compound  symmetry  system  theory  remark  result
tetragonal ErFe2Si2  #139  under biaxial strain of -1% in the (001) plane  MS-B86bl  -  spin polarisation near the Fermi level -73.40 %; largest spin moment on one atom 2.794 μB
tetragonal Mn2C  #140  -  r²SCAN  -  spin polarisation near the Fermi level 16.77 %; largest spin moment on one atom 2.736 μB
monoclinic V2AlO6  #12  in the V2InO6 lattice  r²SCAN  -  spin polarisation near the Fermi level 100 %; largest spin moment on one atom 0.552 μB
L12 NiPt3  -  -  r2SCAN-L  doubtful  spin polarisation near the Fermi level -44.35 %
Pt3AgCu8  -  (001) film, approximately 13 Å thick, {111} in cubic notation, with cobalt replacing the outermost copper  HSE06  doubtful  spin polarisation near the Fermi level -0.20 %